Formula & Symmetry & Case & Functional & Remark & Result \\
\hline
BeS (110) contacted by Al (110) & - & - & r2SCAN+rVV10 with HSE06 band edges & this method failed a lab check: a barrier's change between two metals on one substrate & ΦBn 1.05 eV; ΦBp 3.03 eV \\
RuCuGaAl & F-43m & - & MACE-MPA-0 (machine-learned potential) & - & formation energy per atom -0.31 eV atom⁻¹ \\
AgCuSe₂ & C2/m, monoclinic & - & r2SCAN & - & DOS(EF) 0.24 per eV per atom \\
CaNiZn₁₁ & C2/m, monoclinic & - & r2SCAN & - & (ρλ)_max (worst transport axis) 13.7 ×10⁻¹⁶ Ω m² \\
CaYCuTe2S & Cmcm & - & r2SCAN & - & Cu–S nearest-neighbor distance 2.42 Å; Cu–Te nearest-neighbor distance 2.63 Å; Y–S nearest-neighbor distance 2.79 Å; Ca–S nearest-neighbor distance 2.94 Å \\
K₄ZnSe₃ & P2₁/m, monoclinic & - & r2SCAN+rVV10 & - & formation energy per atom -1.22 eV atom⁻¹ \\
Cs₃La₂NpSe₆ & C2/m, monoclinic & - & r2SCAN+rVV10 & - & Np-site μ_spin magnitude (incl. SOC) 3.61 μ_B \\
BaAl4O7 & Pmn21 & Tm on Ba's site, in the growth that favours it most & r2SCAN with HSE06 band edges & further charges may be stable & defect formation energy E^f for a mid-gap Fermi level 0.94 eV \\
lithium iron(III) oxide (LiFeO₂) & C2/m, monoclinic & - & LAK & - & calculated electronic band gap 1.06 eV \\
Na₂Ca₃PuO₆ & C2/m, monoclinic & - & r2SCAN shifted to the HSE06 gap & - & refractive index nb at 589 nm 1.81; principal refractive index at 589 nm (5° from a) 1.83; n(589 nm) nearly ⊥ ab 1.89 \\
β-Ga2O3 & C2/m & Sn on Ga's site next to Sn on Ga's site & HSE06 & - & net spin moment at charge +2 0 μ_B \\
La2PtSe & R-3m & - & r2SCAN+SOC & - & average volume per atom 28.7 Å3/atom \\
TiMo₃As₄ & Pm, monoclinic & - & r2SCAN & - & C44 72.1 GPa; C55 126 GPa; C66 137 GPa; C15 -5.6 GPa; C25 -0.8 GPa; C35 2.7 GPa \\
Cd₃SeS₂ & Fdd2, orthorhombic & Se-site F, at the allowed chemical potentials that minimize its formation energy & r2SCAN+rVV10 with HSE06 band edges & further charges may be stable & ΔEf(q = +1) with the Fermi energy at the VBM -0.41 eV; ΔEf(q = -1) with the Fermi energy at the VBM 3.30 eV \\
NaInZrBr₆ & P-31c, trigonal & - & HSE06 & - & calculated electronic band gap 2.16 eV \\
cobalt(II) selenide (CoSe) & - & freestanding sheet & HSE06 & - & calculated electronic band gap 0.00 eV \\
VCr2SiB5 & Pmm2 & - & r2SCAN & - & magnetic moment per atom 0.00 μB/atom \\
SrCoPdGe2 & I-4m2 & - & r2SCAN & - & avg. Bader vol. (Sr) 18.0 Å3; avg. Bader vol. (Co) 15.2 Å3; avg. Bader vol. (Pd) 20.4 Å3; avg. Bader vol. (Ge) 20.6 Å3 \\
K₃DyAs₂S₈ & C2/c, monoclinic & Zn interstitial & the study of a defect (r2SCAN+rVV10, against HSE06's band edges) & - & defect formation energy at mid-gap under the most favorable growth conditions 2.31 eV; energy to form the interstitial from its elemental reservoir at a mid-gap Fermi level 0.39 eV \\
Sr4FeRuO8 & Cmmm & - & r2SCAN+U and HSE06 & - & static k value 23.2 \\
Ti₂ZrRuN₄ & P-6m2, hexagonal & at 6 gigapascals & HSE12 & - & calculated electronic band gap 0.00 eV \\
FrYbSe₂ & R-3m, rhombohedral & - & r2SCAN+rVV10 & - & formation energy per atom -1.77 eV atom⁻¹ \\
CaZn₁₀Al₂ & Fmmm, orthorhombic & - & r2SCAN & - & incompressibility 81 GPa \\
NiPd5Pt2 & P4/mmm & - & r2SCAN & - & largest local moment 1.11 μ_B; saturation magnetization 0.37 T; magnitude of the spin polarization at the Fermi level 62 %; energetic preference for ferromagnetism over the lowest-lying alternative ordering 31 meV per magnetic atom \\
MgScRhO₄ & Imma, orthorhombic & - & r2SCAN & - & formation energy per atom -2.54 eV atom⁻¹ \\
MnRh₅Al₄ & P4/mmm, tetragonal & - & r2SCAN & - & magnetic moment per atom 0.47 μB/atom \\
YAlSi₂O₇ & C2, monoclinic & - & MACE-MPA-0 (machine-learned potential) & - & incompressibility 155 GPa \\
HgSnS & P3m1, trigonal & - & r2SCAN and r2SCAN+rVV10 & - & maximum polar LO phonon wavenumber 325 cm-1 \\
La₂Pd₅Cu₅ & Cmmm, orthorhombic & - & r2SCAN & - & mass density 9.22 g/cm³; decomposition energy (negative if stable) 18 meV/atom; energy of cohesion 4.48 eV atom⁻¹; density of states at the Fermi energy 0.41 per eV per atom \\
TlPb₂AlF₈ & P-1, triclinic & - & r2SCAN & - & electron density-of-states effective mass 0.87 m_0; effective DOS Nc (T = 300 K) 2e+19 cm⁻³; spacing of the two lowest CBs 0.99 eV; hole effective mass 4.9 m_0; effective hole mass for density of states calculations 10 m_0; valence band effective density of states Nv at 300 K 8.4e+20 cm⁻³ \\
Cr (110)/YF₃ (010) (β-YF3 structure) interface & - & - & r2SCAN+rVV10 & this method failed a lab check: a work of adhesion's change between two substrates & W_sep 0.68 J m⁻²; Wad (capped at 2γ_metal) 0.68 J m⁻²; θc 141 deg \\
a-Se₅₀Te₃₈Ge₁₂ & - & - & r2SCAN+rVV10 & a learned potential made the glass & cv (harmonic, 100 K) 0.195 J/g·K; cv (harmonic, 150 K) 0.224 J/g·K; cv (harmonic, 200 K) 0.237 J/g·K; cv (harmonic, 250 K) 0.244 J/g·K; cv (harmonic, 300 K) 0.248 J/g·K; cv (harmonic, 400 K) 0.252 J/g·K \\